DFT results

I6InRb2Sm (R3) / r²SCAN+rVV10 shifted to the HSE06 gap / refractive index at long wavelengths 2.01 / electronic permittivity 4.05 / refractive index at 589 nm 2.13 / birefringence at long wavelengths 0.040 / birefringence at 589 nm 0.045 / Abbe number 9.8
cubic YNi2(100) on top of cubic LiCl(100) / r²SCAN+rVV10 (remark: this method failed a lab check: work of separation) / work of separation 0.654 J/m²
AlKSe2 (I4/mcm), -1.2% biaxial strain in the (001) plane / PBEsol+D3(BJ) / hole mass (harmonic mean over directions) 0.726 m_e / energy relative to the unstrained cell 1.900 meV/atom / mean in-plane stress, positive in tension -0.899 GPa
B3O6Y (Ibam), vanadium replacing yttrium / r²SCAN with HSE06 band edges / unpaired electrons (charge +2) 0.00 / unpaired electrons (charge +1) 1 / unpaired electrons (charge 0) 2 / unpaired electrons (charge -1) 3
BaSrAg2As2 (P-3m1), holes / HSE06+SOC / highest power factor over relaxation time (300 K) 3.6 ×10¹⁰ W/(m K² s) / highest power factor over relaxation time (600 K) 12 ×10¹⁰ W/(m K² s) / highest power factor over relaxation time (900 K) 22 ×10¹⁰ W/(m K² s)
MgCo4Zn3 (P4/mmm) / r²SCAN+SOC / calculated band gap 0.00 eV
Mg3O5Sr2 (Immm), +1.6% uniaxial strain along [001], other dimensions held / HISS / lowest optical phonon at the zone centre (negative if imaginary) -90.16 cm⁻¹
NiScZn11 (C2/m) / r2SCAN meta-GGA / permittivity at 633 nm (ε1) -1.2 / permittivity at 633 nm (ε2) 21
Ca2GeS4 (P21/m), +2.4% uniaxial strain along [001] / PET-MAD-S 1.6 (machine-learned potential) / energy relative to the unstrained cell 2.922 meV/atom / uniaxial stress, positive in tension 1.632 GPa
INdO9V2 (Pbcm) / r2SCAN meta-GGA (remark: 4f levels left out) / energy above hull 0.0 meV/atom / density 4.68 g/cm³ / formation energy with spin-orbit coupling -2.234 eV/atom
ordered LiTa0.25Nb0.75O3 (R3), fluorine replacing oxygen (F_O), site 9b at 0.01 0.38 0.47 / r²SCAN with HSE06 band edges (remark: further charges may be stable) / emission width at 300 K (hole capture at charge 0) 0.67 eV
1T-S2Ta / optB88-vdW / lowest optical phonon at the zone centre (negative if imaginary) 211.7 cm⁻¹
La3Cd2As6 (C2/m) / r2SCAN meta-GGA / formation energy -1.06 eV/atom
defect stannite HgIn2Te4 / revPBE+D3 / bulk modulus 32 GPa; vs measured: bulk modulus = 29.9 GPa (defect stannite, single crystal, 77 K or room temperature, ultrasonic pulse superposition)
Ge3SbSe6 (P21/m) / r²SCAN+rVV10 / elastic constant (C44) 4.5 GPa / elastic constant (C55) 6.5 GPa / elastic constant (C66) 17.1 GPa / elastic constant (C15) 3.0 GPa / elastic constant (C25) 2.0 GPa / elastic constant (C35) -0.8 GPa
R3m NiS(11-20) on Pm-3n Nb3Sn(100) / r²SCAN+rVV10 / work of separation 3.79 J/m² / shortest distance across 2.41 Å / contact potential 2.04 eV
In2NiY (Cmcm) / r2SCAN meta-GGA / compliances at 0 K (S11) 12.6 1/TPa / compliances at 0 K (S22) 9.24 1/TPa / compliances at 0 K (S33) 13.8 1/TPa / compliances at 0 K (S12) -2.09 1/TPa / compliances at 0 K (S13) -7.47 1/TPa / compliances at 0 K (S23) -2.48 1/TPa
C4H9CaCl2N3O11 (P-1) / r²SCAN+rVV10 shifted to the HSE06 gap / onset of direct absorption at 1 per μm 4.95 eV / calculated onset above band gap 0.02 eV / onset of direct absorption at 10 per μm 4.95 eV / direct absorption at 589 nm 0.00 per μm / efficiency of an ideal solar cell 0.5 μm thick by direct absorption 0.0 %
Bi5LaO9 (Cm) / r²SCAN+rVV10 shifted to the HSE06 gap / refractive index at 589 nm (along a) 2.54 / refractive index at 589 nm (perpendicular to the ab plane) 2.62 / refractive index at 589 nm (along b) 2.62
Al2CoFe (P4/mmm), neutral missing aluminum atom (v_Al), Al-rich / r2SCAN meta-GGA (remark: ends as Fe on Al's site beside a vacancy of Fe) / unrelaxed formation energy 3.38 eV
CaIn2Ni (Cmcm) / r2SCAN meta-GGA / percent change of axes for 1 percent of volume (a) 0.25 / percent change of axes for 1 percent of volume (b) 0.50 / percent change of axes for 1 percent of volume (c) 0.26
ordered W0.75Mo0.25S0.5SeTe0.5 (P3m1), arsenic replacing selenium (As_Se) (site 3 of 4), 1 in 12 / r²SCAN+D3(BJ) (remark: doubtful) / net spin moment of the cell 0.147 μB / largest spin moment on one atom 0.023 μB
CaCd2Cs2Se4 (C2/m) / r²SCAN+rVV10 / volume 31.5 Å³/atom
Ba3S8Ta2 (R-3m) / r²SCAN+rVV10 shifted to the HSE06 gap / refractive index at 589 nm (across c) 2.54 / refractive index at 589 nm (along c) 2.51
antiperovskite AsMg3N (Pm-3m) / r2SCAN meta-GGA / hole Frohlich coupling 1.05 / hole polaron binding 46 meV / hole polaron mass 0.71 m_e / mean longitudinal polar phonon 43 meV
Ta2VW5 (I4/mmm) / r2SCAN meta-GGA / states at the Fermi level 0.47 per eV per atom
(211)-oriented cubic perovskite MnO3Sr surface / r2SCAN meta-GGA / adsorption energy of whole NH3 in r2SCAN -0.80 eV
Cs4LiO12Pu3 (Fmm2) / r2SCAN meta-GGA / mean electron effective mass 3.90 m_e
AuCrS2 (R-3m), -1% biaxial strain in the (10-10) plane / DFT (PBEsol) / highest zone-centre vibration of the computed cell 437.2 cm⁻¹ / largest spin moment on one atom 2.660 μB / energy relative to the unstrained cell 2.683 meV/atom / mean in-plane stress, positive in tension -2.366 GPa
BiCsNa2 (P-3m1) / r²SCAN+rVV10 shifted to the HSE06 gap / refractive index at long wavelengths 2.95 / electronic permittivity 8.73 / refractive index at 589 nm 3.24 / birefringence at long wavelengths 0.105 / birefringence at 589 nm 0.486 / onset of direct absorption at 1 per μm 0.65 eV
PKU-5 (Al4B6O15), Ni on Al's site, site 3a at 0 0 0 / r²SCAN with HSE06 band edges / unpaired electrons (charge +1) 0.00 / unpaired electrons (charge 0) 1 / unpaired electrons (charge -1) 2 / unpaired electrons (charge -2) 1
(11-1)-oriented Li4N6Si2Sr3 surface (C2/m), Li termination above LiSrN / r2SCAN meta-GGA / surface energy 0.94 J/m2